DFT results

When stannite Cu2HgS4Sn (element: Cu) is calculated with r²SCAN, harmonic, the upper-to-lower edge frequency ratio of the lowest phonon band gap (r2SCAN, 1 if no gap) is 1.54, the vibrational zero-point energy at the r²SCAN level is 33.1 meV atom⁻¹, the harmonic vibrational entropy at 298 K from r2SCAN is 284.8 J/(mol K), the average vibrational frequency of Cu (r2SCAN) is 109 cm⁻¹, the ⟨F⟩_Cu (r²SCAN) is 55 N/m and the RMS displacement of Cu along one axis at 0 K (r2SCAN) is 0.055 Å.
We ran r²SCAN, harmonic on H4LiTa [I41/amd, tetragonal] (element: H) and found that its upper-to-lower edge frequency ratio of the lowest phonon band gap (r2SCAN, 1 if no gap) is 1.82, its vibrational zero-point energy at the r²SCAN level is 161.4 meV atom⁻¹, its harmonic vibrational entropy at 298 K from r2SCAN is 63.0 J/(mol K), its average vibrational frequency of H (r2SCAN) is 1189 cm⁻¹, its ⟨F⟩_H (r²SCAN) is 90 N/m and its RMS displacement of H along one axis at 0 K (r2SCAN) is 0.1254 Å.
We ran r²SCAN+rVV10, harmonic on KOH·2H2O [I4mm] and found that its upper-to-lower edge frequency ratio of the lowest phonon band gap (r2SCAN, 1 if no gap) is 1.32, its vibrational zero-point energy at the r²SCAN level is 195.3 meV atom⁻¹, its harmonic vibrational entropy at 298 K from r2SCAN is 150.3 J/(mol K) and its CV(298 K) from r2SCAN harmonic phonons is 113.4 J/(mol K). When KOH(H2O)2 (phase not stated) is measured, the standard entropy is 151 J/(mol K).
We ran r²SCAN, harmonic on Ag2BrGaTe2 [I-4m2, tetragonal] (element: Ag) and found that its upper-to-lower edge frequency ratio of the lowest phonon band gap (r2SCAN, 1 if no gap) is 1.1, its vibrational zero-point energy at the r²SCAN level is 18.9 meV atom⁻¹, its harmonic vibrational entropy at 298 K from r2SCAN is 295.8 J/(mol K), its average vibrational frequency of Ag (r2SCAN) is 70 cm⁻¹ and its ⟨F⟩_Ag (r²SCAN) is 45 N/m.
When B2BeRe6 [Pbcn, orthorhombic] is calculated with r²SCAN, harmonic, the upper-to-lower edge frequency ratio of the lowest phonon band gap (r2SCAN, 1 if no gap) is 1.41, the vibrational zero-point energy at the r²SCAN level is 50.7 meV atom⁻¹ and the harmonic vibrational entropy at 298 K from r2SCAN is 230.4 J/(mol K).
We ran r²SCAN+rVV10, harmonic on FFrI [I4/mmm, tetragonal] and found that its upper-to-lower edge frequency ratio of the lowest phonon band gap (r2SCAN, 1 if no gap) is 1.31, its vibrational zero-point energy at the r²SCAN level is 17.6 meV atom⁻¹ and its harmonic vibrational entropy at 298 K from r2SCAN is 151.5 J/(mol K).
We ran r²SCAN+rVV10, harmonic on K2LiCuTe2 [P-4m2] (element: Cu) and found that its upper-to-lower edge frequency ratio of the lowest phonon band gap (r2SCAN, 1 if no gap) is 2.01, its vibrational zero-point energy at the r²SCAN level is 24.9 meV atom⁻¹, its harmonic vibrational entropy at 298 K from r2SCAN is 244.8 J/(mol K), its average vibrational frequency of Cu (r2SCAN) is 77 cm⁻¹, its average spring constant of copper atoms at the r2SCAN level with a dispersion correction is 25 N/m and its RMS displacement of Cu along one axis at 0 K (r2SCAN) is 0.0617 Å.
We ran harmonic phonons (r²SCAN+rVV10, with PBE+U's Born charges) on CoCsO2 [Cmcm, orthorhombic] and found that its upper-to-lower edge frequency ratio of the lowest phonon band gap (r2SCAN, 1 if no gap) is 1.13, its vibrational zero-point energy at the r²SCAN level is 55.7 meV atom⁻¹, its harmonic vibrational entropy at 298 K from r2SCAN is 118.4 J/(mol K) and its CV(298 K) from r2SCAN harmonic phonons is 79.6 J/(mol K).
We ran r²SCAN, harmonic on LiF [Fm-3m] and found that its upper-to-lower edge frequency ratio of the lowest phonon band gap (r2SCAN, 1 if no gap) is 1, its vibrational zero-point energy at the r²SCAN level is 62.5 meV atom⁻¹ and its harmonic vibrational entropy at 298 K from r2SCAN is 34.2 J/(mol K). Experimentally, it has a standard entropy of 35.6 J/(mol K) (cubic, 298 K).
We ran r²SCAN, harmonic on SrIrSi [P213] and found that its upper-to-lower edge frequency ratio of the lowest phonon band gap (r2SCAN, 1 if no gap) is 1.16, its vibrational zero-point energy at the r²SCAN level is 31.0 meV atom⁻¹ and its harmonic vibrational entropy at 298 K from r2SCAN is 113.1 J/(mol K).
We ran r²SCAN, harmonic on BO4Ta [Pmma, orthorhombic] and found that its upper-to-lower edge frequency ratio of the lowest phonon band gap (r2SCAN, 1 if no gap) is 1.1, its vibrational zero-point energy at the r²SCAN level is 96.1 meV atom⁻¹ and its harmonic vibrational entropy at 298 K from r2SCAN is 97.2 J/(mol K).
When Hf2TcIn [P4/mmm] is calculated with r²SCAN, harmonic, the upper-to-lower edge frequency ratio of the lowest phonon band gap (r2SCAN, 1 if no gap) is 1, the vibrational zero-point energy at the r²SCAN level is 25.3 meV atom⁻¹ and the harmonic vibrational entropy at 298 K from r2SCAN is 150.8 J/(mol K).
We ran r²SCAN, harmonic on Ag3CsRb2Sb2 [R3m, rhombohedral] (element: Rb) and found that its upper-to-lower edge frequency ratio of the lowest phonon band gap (r2SCAN, 1 if no gap) is 1.31, its vibrational zero-point energy at the r²SCAN level is 14.0 meV atom⁻¹, its harmonic vibrational entropy at 298 K from r2SCAN is 441.6 J/(mol K), its average vibrational frequency of Rb (r2SCAN) is 54 cm⁻¹, its ⟨F⟩_Rb (r²SCAN) is 17 N/m and its RMS displacement of Rb along one axis at 0 K (r2SCAN) is 0.0663 Å.
When H3PdSr [Pm-3m, cubic] (at: R) is calculated with r²SCAN, harmonic, the upper-to-lower edge frequency ratio of the lowest phonon band gap (r2SCAN, 1 if no gap) is 1.72, the vibrational zero-point energy at the r²SCAN level is 100.9 meV atom⁻¹, the harmonic vibrational entropy at 298 K from r2SCAN is 88.5 J/(mol K), the r2SCAN octahedral tilt mode frequency (negative if imaginary) is 624 cm⁻¹ and the lowest phonon frequency at the R point (r2SCAN, imaginary modes reported as negative) is 133 cm⁻¹.
When LaPt2Si2 [P4/nmm, tetragonal] is calculated with r²SCAN, harmonic, the upper-to-lower edge frequency ratio of the lowest phonon band gap (r2SCAN, 1 if no gap) is 1.8, the vibrational zero-point energy at the r²SCAN level is 32.6 meV atom⁻¹ and the harmonic vibrational entropy at 298 K from r2SCAN is 176.0 J/(mol K).
When BeN2W [P63mc, hexagonal] (element: Be) is calculated with r²SCAN, harmonic, the upper-to-lower edge frequency ratio of the lowest phonon band gap (r2SCAN, 1 if no gap) is 1.05, the vibrational zero-point energy at the r²SCAN level is 93.1 meV atom⁻¹, the harmonic vibrational entropy at 298 K from r2SCAN is 47.6 J/(mol K), the average vibrational frequency of Be (r2SCAN) is 542 cm⁻¹, the ⟨F⟩_Be (r²SCAN) is 178 N/m and the RMS displacement of Be along one axis at 0 K (r2SCAN) is 0.0627 Å.
We ran r²SCAN, harmonic on β-B2O3 [Cmc21, orthorhombic] and found that its upper-to-lower edge frequency ratio of the lowest phonon band gap (r2SCAN, 1 if no gap) is 1, its vibrational zero-point energy at the r²SCAN level is 135.0 meV atom⁻¹ and its harmonic vibrational entropy at 298 K from r2SCAN is 33.5 J/(mol K). When B2O3 (phase not stated) is measured, the standard entropy is 54 J/(mol K) (298 K, crystalline).
When Cl3OW [P-1, triclinic] is calculated with r²SCAN+rVV10, harmonic, the upper-to-lower edge frequency ratio of the lowest phonon band gap (r2SCAN, 1 if no gap) is 1.1, the vibrational zero-point energy at the r²SCAN level is 47.2 meV atom⁻¹ and the harmonic vibrational entropy at 298 K from r2SCAN is 146.5 J/(mol K).
When Ca2Si [Fm-3m, cubic] is calculated with r²SCAN, harmonic, the upper-to-lower edge frequency ratio of the lowest phonon band gap (r2SCAN, 1 if no gap) is 1, the vibrational zero-point energy at the r²SCAN level is 32.7 meV atom⁻¹ and the harmonic vibrational entropy at 298 K from r2SCAN is 94.2 J/(mol K).
When SiZr2 [I4/mcm, tetragonal] is calculated with r²SCAN, harmonic, the upper-to-lower edge frequency ratio of the lowest phonon band gap (r2SCAN, 1 if no gap) is 1.21, the vibrational zero-point energy at the r²SCAN level is 39.4 meV atom⁻¹ and the harmonic vibrational entropy at 298 K from r2SCAN is 81.9 J/(mol K).
We ran r²SCAN+rVV10, harmonic on Br2Cs2I5Tl3 [P4/mmm, tetragonal] and found that its upper-to-lower edge frequency ratio of the lowest phonon band gap (r2SCAN, 1 if no gap) is 1.32, its vibrational zero-point energy at the r²SCAN level is 10.6 meV atom⁻¹ and its harmonic vibrational entropy at 298 K from r2SCAN is 727 J/(mol K).
When B3KNa2O6 [C2/c, monoclinic] is calculated with r²SCAN, harmonic, the upper-to-lower edge frequency ratio of the lowest phonon band gap (r2SCAN, 1 if no gap) is 1.25, the vibrational zero-point energy at the r²SCAN level is 96.2 meV atom⁻¹ and the harmonic vibrational entropy at 298 K from r2SCAN is 235 J/(mol K).
When BaTe2Tl2 [P-3m1, trigonal] (element: Ba) is calculated with r²SCAN+rVV10, harmonic, the upper-to-lower edge frequency ratio of the lowest phonon band gap (r2SCAN, 1 if no gap) is 1, the vibrational zero-point energy at the r²SCAN level is 12.7 meV atom⁻¹, the harmonic vibrational entropy at 298 K from r2SCAN is 279.0 J/(mol K), the CV(298 K) from r2SCAN harmonic phonons is 123.5 J/(mol K), the average vibrational frequency of Ba (r2SCAN) is 83 cm⁻¹ and the one-dimensional root-mean-square displacement of barium at 298 K from dispersion-corrected r2SCAN is 0.129 Å.
We ran r²SCAN, harmonic on BF4Rb [I-4, tetragonal] and found that its upper-to-lower edge frequency ratio of the lowest phonon band gap (r2SCAN, 1 if no gap) is 2.17, its vibrational zero-point energy at the r²SCAN level is 72.8 meV atom⁻¹, its harmonic vibrational entropy at 298 K from r2SCAN is 165.0 J/(mol K) and its CV(298 K) from r2SCAN harmonic phonons is 108.6 J/(mol K).